{"formula": "spinel mercury chromium sulfide", "xc": "PBE+U", "cell volume V [Å³]": 1128, "number of atoms in the cell": 56}